DFT results

| formula | method | remark | result | observed |
|---|---|---|---|---|
| monolayer InSe on 1T-TaSe2 | r2SCAN+rVV10 with HSE06 band edges | this method failed a lab check: a barrier's change between two contacts, against spectra | electron barrier 0.760 eV; hole barrier 1.65 eV | - |
| Pt(111)/Zr-terminated CaZrO3(010) | r2SCAN+rVV10 with HSE06 band edges | - | electron barrier 3.04 eV | - |
| VIr3 contact to BAs(001) | r2SCAN with HSE06 band edges | this method failed its lab check | electron barrier 1.28 eV; hole barrier 0.48 eV | - |
| Cu contact to ZnTe(110) | r2SCAN with HSE06 band edges | this method failed a lab check: a barrier's change between two contacts on one III–V crystal; this method failed a lab check: a barrier's change between two nitrides or other such compounds on Si or Ge | electron barrier 1.06 eV; hole barrier 0.902 eV | - |
| Im-3m Fe(100) on Fm-3m K2Te(111), fit 2 | r2SCAN+rVV10 with HSE06 band edges | this method failed a lab check: a barrier's change between two metals on one substrate | electron barrier 0.0944 eV; hole barrier 2.69 eV | - |
| MgAu contact to 4H-SiC(000-1) | r2SCAN with HSE06 band edges | this method failed its lab check | electron barrier 1.94 eV; hole barrier 1.19 eV | - |
| TiSe2(0001)/ZrGeO4(112) | r2SCAN+rVV10 with HSE06 band edges | this method failed a lab check: a barrier's change between two metals on one substrate | electron barrier 2.49 eV; hole barrier 3.33 eV | - |
| ScSi contact to Si(001), with Ge segregated at the interface | r2SCAN with HSE06 band edges | this method failed its lab check | electron barrier 0.25 eV; hole barrier 0.86 eV | - |
| Mg(0001)/BeO(10-10), coincidence cell 3 | r2SCAN+rVV10 with HSE06 band edges | this method failed a lab check: a barrier's change between two metals on one substrate | electron barrier 4.35 eV; hole barrier 5.25 eV | - |
| C2/m TiO(20-1) on P4mm PbTiO3(100) | r2SCAN+rVV10 with HSE06 band edges | this method failed a lab check: a barrier's change between two metals on one substrate | electron barrier 0.249 eV; hole barrier 2.61 eV | - |
| Ir(100)/monoclinic Ga2O3(100) | r2SCAN+rVV10 with HSE06 band edges | this method failed a lab check: a barrier's change between two metals on one substrate | electron barrier 0.779 eV; hole barrier 3.39 eV | Ir on Ga2O3 (β): Schottky barrier for electrons 1.29 eV (n-type, e-beam evaporated contact, ideality factor 1.45, I-V) |
| Bi on Cd2SeTe(110) | r2SCAN with HSE06 band edges | this method failed a lab check: a barrier's change between two contacts on one III–V crystal; this method failed a lab check: a barrier's change between two nitrides or other such compounds on Si or Ge | electron barrier -0.03 eV; hole barrier 1.13 eV | - |
| TiAl(110)/Cu2ZnSnSe4(100) | r2SCAN+rVV10 with HSE06 band edges | this method failed a lab check: a barrier's change between two metals on one substrate | electron barrier 0.05 eV; hole barrier 0.72 eV | - |
| Co(0001)/SnSe monolayer contact | r2SCAN+rVV10 with HSE06 band edges | the sheet didn't stay whole; this method failed a lab check: a barrier's change between two contacts, against spectra | electron barrier 0.702 eV; hole barrier 0.843 eV | - |
| HfNi2Ga contact to β-Ga2O3(100) | r2SCAN with HSE06 band edges | this method failed its lab check | electron barrier -0.06 eV; hole barrier 4.25 eV | - |
| TiH2(101)/Ba4Ta2O9(0001) | r2SCAN+rVV10 with HSE06 band edges | this method failed a lab check: a barrier's change between two metals on one substrate | electron barrier 4.75 eV; hole barrier 0.85 eV | - |
| TmTl(100)/PdP2O6(210) | r2SCAN+rVV10 with HSE06 band edges | this method failed a lab check: a barrier's change between two metals on one substrate; 4f levels left out | electron barrier 0.522 eV; hole barrier 3.43 eV | - |
| Ti2Ga contact to Ge(111) | r2SCAN with HSE06 band edges | this method failed its lab check | electron barrier 0.68 eV; hole barrier -0.03 eV | - |
| Ccce AuSn4(110) on I-42d AgInTe2(001), fit 2 | r2SCAN+rVV10 with HSE06 band edges | this method failed a lab check: a barrier's change between two metals on one substrate | electron barrier 0.423 eV; hole barrier 0.374 eV | - |
| Nb3Ge contact to Ge(110) | r2SCAN with HSE06 band edges | - | electron barrier 0.527 eV; hole barrier 0.126 eV | - |
| Ta(110)/Sr-terminated SrHfO3(101) | r2SCAN+rVV10 with HSE06 band edges | - | electron barrier 1.24 eV | - |
| AuCu3 contact to 3C-SiC(110) | r2SCAN with HSE06 band edges | this method failed its lab check | electron barrier 0.48 eV; hole barrier 1.74 eV | - |
| Ta2AlC on GaN(10-10) | r2SCAN with HSE06 band edges | this method failed its lab check | electron barrier 0.35 eV; hole barrier 2.80 eV | - |
| Mo(110)/SnS monolayer contact | r2SCAN+rVV10 with HSE06 band edges | the sheet didn't stay whole; this method failed a lab check: a barrier's change between two contacts, against spectra | electron barrier 0.701 eV; hole barrier 1.437 eV | - |
| Be contact to CdSe(000-1) | r2SCAN with HSE06 band edges | this method failed a lab check: a barrier's change between two contacts on one III–V crystal; this method failed a lab check: a barrier's change between two nitrides or other such compounds on Si or Ge | electron barrier -0.189 eV; hole barrier 1.60 eV | - |
| monolayer SnS2 on Au(111) | r2SCAN+rVV10 with HSE06 band edges | this method failed a lab check: a barrier's change between two contacts, against spectra | electron barrier 0.197 eV; hole barrier 2.27 eV | - |
| Co(0001)/Sr-terminated SrHfO3(010) | r2SCAN+rVV10 with HSE06 band edges | - | electron barrier 2.18 eV | - |
| I-4 Ni3P(110) on C2/m Zn2V2O7(021) | r2SCAN+rVV10 with HSE06 band edges | this method failed a lab check: a barrier's change between two metals on one substrate | electron barrier 0.314 eV; hole barrier 3.14 eV | - |
| Cr(100)/GaSe monolayer contact | r2SCAN+rVV10 with HSE06 band edges | the sheet didn't stay whole; this method failed a lab check: a barrier's change between two contacts, against spectra | electron barrier 1.681 eV; hole barrier 1.307 eV | - |
| ZrTe(11-20)/Te(10-10) | r2SCAN+rVV10 with HSE06 band edges | this method failed a lab check: a barrier's change between two metals on one substrate | electron barrier 0.46 eV; hole barrier -0.05 eV | - |
| TaSi2(0001)/In4Sn3O12(001) | r2SCAN+rVV10 with HSE06 band edges | this method failed a lab check: a barrier's change between two metals on one substrate | electron barrier -0.449 eV; hole barrier 3.23 eV | - |
| Ag(100)/t-ZrO2(001) | r2SCAN+rVV10 with HSE06 band edges | this method failed a lab check: a barrier's change between two metals on one substrate | electron barrier 0.989 eV; hole barrier 4.70 eV | - |